Calculated properties

a-Ni–Hf–Ta (60 at.% Ni, 31 at.% Hf and 9 at.% Ta) / r²SCAN (remark: a learned potential made the glass; some cells are partly ordered; not converged) / thermopower at 300 K 0.1 μV K⁻¹
a-Ni–Hf–Zr (55 at.% Ni, 25 at.% Hf and 20 at.% Zr) / r²SCAN (remark: a learned potential made the glass; not converged) / thermopower at 300 K 2.4 μV K⁻¹
a-HfCu (atomic ratio Hf:Cu = 70:30) / r²SCAN (remark: a learned potential made the glass; not converged) / thermopower at 300 K 3.3 μV K⁻¹
a-Ni–Ir–Ta–P (55 at.% Ni, 18 at.% Ir, 9 at.% Ta and 18 at.% P) / r²SCAN (remark: a learned potential made the glass; not converged) / thermopower at 300 K 2.7 μV K⁻¹